Computed values

tetragonal Pd7In in No. 139
functional: DFT-HSE06
remark: doubtful: it includes the strain energy of another functional's geometry
formation energy: -0.33 eV/atom

hexagonal Zr4AuGaC2 in No. 187
functional: DFT-r2SCAN
resistivity times mean free path along worst axis: 34.1 ×10⁻¹⁶ Ω m²

orthorhombic calcium tungstate (CaWO4) in No. 36
functional: DFT-r2SCAN
cohesive energy with spin-orbit coupling: 6.27 eV/atom

tetragonal RhIn2 in No. 123, on the lattice of CoIn2
functional: DFT-PBEsol
density of states within about 0.2 eV of the Fermi level: 0.426 states/eV per atom
mean Fermi velocity: 8.230 10⁵ m/s

orthorhombic La2BiInO7 in No. 74, at 300 K
functional: DFT-r2SCAN
lattice thermal conductivity: 4.8 W/(m K)
isotopically pure lattice thermal conductivity: 4.8 W/(m K)
lattice thermal conductivity in 100 nm grains: 2.9 W/(m K)
lattice thermal diffusivity: 2.1 mm²/s
isochoric heat capacity: 2.31 MJ/(m³ K)
heat capacity weighted anharmonic linewidth percent of frequency: 3.0

tetragonal Hf2MnPt9 in No. 123
functional: DFT-r2SCAN
nearest neighbours (Hf–Pt): 2.78 Å
nearest neighbours (Mn–Pt): 2.79 Å
nearest neighbours (Pt–Pt): 2.79 Å

monoclinic Lu3Cu6ScIn2O12 in No. 12
functional: r²SCAN+U
density: 6.81 g/cm³
energy above competing phases: 28 meV/atom

trigonal BaMgCu2P2 in No. 164, -1.5% biaxial strain in the (10-10) plane
functional: SevenNet-0 (machine-learned potential)
volume: 18.8 Å³/atom